Computed values

At the r²SCAN level, Cs2GeBr4ClI (I4mm) shows a volume of the conventional unit cell (Z = 2) of 656.7 Å³.
At the PET-OMAD-S+D3(BJ) (machine-learned potential) level, In2Ga4Te5Se (Cm) shows a volume of the conventional unit cell of 678.6 Å³ and a number of formula units Z of 2.
At the PET-MAD-S 1.6 (machine-learned potential) level, CaZrF6 (Cmme) shows a volume of the conventional unit cell of 408.7 Å³ and a number of formula units Z of 4.
At the r²SCAN level, CuGa2Si2N5 (C2) shows a volume of the conventional unit cell (20 atoms) of 207.0 Å³.
According to HSE, CdZnGe2As4 (I-4) has a volume of the conventional unit cell of 384.5 Å³, a number of formula units Z of 2 and a volume per atom of 24.03 Å³.
According to r²SCAN+D4, LiI2 (Cm) has a volume of the conventional unit cell (Z = 8) of 791.8 Å³.
According to r²SCAN+rVV10, Sr2AlSnTe5 (Cmc21) has a volume of the conventional unit cell of 1185 Å³ and a number of atoms in the cell of 36.
At the r²SCAN+rVV10 level, CdBeSSe (P3m1) shows a volume of the conventional unit cell (Z = 3) of 250.5 Å³.
At the GGA-PBEsol level, Ti4NbGa3 (I4/mmm) shows a volume of the conventional unit cell (16 atoms) of 248.8 Å³ and a volume per atom of 15.55 Å³.
At the GGA-PBEsol level, BaAl (Cmcm) shows a volume of the conventional unit cell (Z = 4) of 285.3 Å³ and a volume per atom of 35.66 Å³.
At the SevenNet-l3i5 (machine-learned potential) level, La3RuAl2O9 (P4/mmm) shows a volume of the conventional unit cell (Z = 1) of 175.0 Å³ and a volume per atom of 11.67 Å³.
According to GGA-PBE, TiAl3-type NbGa3 has a volume of the conventional unit cell (8 atoms) of 128.7 Å³.
According to DFT-LDA, Ag3TaS2Te2 (Cmm2) has a volume of the conventional unit cell of 437.2 Å³, a number of formula units Z of 2 and a volume per atom of 27.32 Å³.
At the HSE level, Ta5V (P4/mmm) shows a volume of the conventional unit cell of 104.1 Å³, a number of atoms in the cell of 6 and a volume per atom of 17.36 Å³.
At the r²SCAN level, Ti3CoPd2 (P4/mmm) shows a volume of the conventional unit cell of 89.28 Å³, a number of atoms in the cell of 6 and a volume per atom of 14.88 Å³.
According to r²SCAN, OsRh3Be16Al4 (P3m1) has a volume of the conventional unit cell of 227.0 Å³, a number of atoms in the cell of 24 and a volume per atom of 9.460 Å³.
At the r²SCAN+D3(BJ) level, 4H-SnSe2 (P63mc) shows a volume of the conventional unit cell of 157.3 Å³ and a number of formula units Z of 2.
According to PET-OMat-S (machine-learned potential), TiNb5Ge3 (R3) has a volume of the conventional unit cell (hexagonal axes) of 494.3 Å³ and a number of atoms in the cell of 27.
According to r²SCAN, zinc-blende InP (F-43m) has a volume of the conventional unit cell of 206.1 Å³ and a number of atoms in the cell of 8.
At the GGA-PBEsol level, GaBSbAs (Pmm2) shows a volume of the conventional unit cell of 80.98 Å³, a number of atoms in the cell of 4 and a volume per atom of 20.25 Å³.
According to GGA-PBEsol, CrMoSi3C5 (R3m) has a volume of the conventional unit cell (hexagonal axes) of 328.7 Å³, a number of formula units Z of 3 and a volume per atom of 10.96 Å³.
According to DFT-LDA, YMoGe (P4/nmm) has a volume of the conventional unit cell (Z = 2) of 112.7 Å³.
At the HSE level, FePd4 (I4/m) shows a volume of the conventional unit cell (Z = 2) of 147.1 Å³ and a volume per atom of 14.71 Å³.
At the r²SCAN level, V2NiSi (P4/mmm) shows a volume of the conventional unit cell of 48.72 Å³ and a number of atoms in the cell of 4.
At the r²SCAN+D4 level, Si5N2S2Cl10 (P1) shows a volume of the conventional unit cell (Z = 1) of 499.1 Å³.
According to r²SCAN, La2RhIrSn4 (Amm2) has a volume of the conventional unit cell (Z = 2) of 399.8 Å³.
According to r²SCAN+D4, AgIF2 (R-3m) has a volume of the conventional unit cell (hexagonal axes, Z = 3) of 255.5 Å³.
According to r²SCAN, Cu3ZrF13 (Cm) has a volume of the conventional unit cell (68 atoms) of 928.2 Å³.
According to r²SCAN, Sr2BiIrO6 (R-3) has a volume of the conventional unit cell (hexagonal axes) of 429.0 Å³ and a number of formula units Z of 3.
According to SevenNet-l3i5+D3(BJ) (machine-learned potential), Li8HfO6 (R-3) has a volume of the conventional unit cell (hexagonal axes, Z = 3) of 390.3 Å³.
At the GGA-PBEsol level, MnHfF6 (Fm-3m) shows a volume of the conventional unit cell of 550.2 Å³ and a number of atoms in the cell of 32.
According to RPBE, β-KBH4 has a volume of the conventional unit cell (Z = 2) of 168.1 Å³.